DFT results

| compound | space group | theory | mean net atomic charge of La from Bader analysis [e] | mean net atomic charge of Ag from Bader analysis [e] | mean net atomic charge of Ga from Bader analysis [e] |
|---|---|---|---|---|---|
| La6Ag3Ga | P21/m, No. 11 | r²SCAN | 1.02 | -1.45 | -1.78 |